Computed values

Formula & Symmetry & Functional & Result \\
\hline
AlTiSbO6 & P4_2nm & r2SCAN+U, quasi-harmonic to first order, at constant pressure, with the electrons' part, if any & C_P (r²SCAN+U, T = 300 K) 158.4 J/(mol K) \\
Zn2PN3 & Cmc21 & r2SCAN meta-GGA & C_V,m at 50 K 12.6 J/(mol K); C_V,m at 100 K 37.8 J/(mol K); C_V,m at 200 K 74.4 J/(mol K); C_V,m at 298 K 99.0 J/(mol K); C_V,m at 600 K 131.4 J/(mol K); C_V,m at 1000 K 142.2 J/(mol K) \\
ZrTa2Ti3 & P4/mmm & PBEsol+DMFT & electronic specific-heat coefficient γ 26.118 mJ/(mol K²) \\
Mn3CoAs4 & P2/m & r2SCAN meta-GGA & hull distance 33 meV/atom; atomisation energy per atom 3.60 eV atom⁻¹; D(E_F) 0.34 per eV per atom; Sommerfeld constant without mass enhancement 6.40 mJ/(mol K²); ρ 6.57 g cm⁻³ \\
Y5SnS4 & I4/m & r2SCAN meta-GGA & hull distance 49 meV/atom; atomisation energy per atom 5.53 eV atom⁻¹; D(E_F) 0.35 per eV per atom; Sommerfeld constant without mass enhancement 8.3 mJ/(mol K²); ρ 4.99 g cm⁻³; spin-orbit-corrected formation energy per atom -1.959 eV atom⁻¹ \\
HfTi2IrAu2Al3 & Amm2 & PBEsol+DMFT & electronic specific-heat coefficient γ 15.309 mJ/(mol K²) \\
SrCoGe & P4/nmm & r2SCAN+rVV10 & hull distance 136 meV/atom; atomisation energy per atom 4.02 eV atom⁻¹; D(E_F) 0.55 per eV per atom; Sommerfeld constant without mass enhancement 3.90 mJ/(mol K²); ρ 5.06 g cm⁻³ \\
Y3Co2Ge4 & C2/m & r2SCAN meta-GGA & hull distance 84 meV/atom; atomisation energy per atom 4.81 eV atom⁻¹; D(E_F) 0.36 per eV per atom; Sommerfeld constant without mass enhancement 7.65 mJ/(mol K²); ρ 6.37 g cm⁻³ \\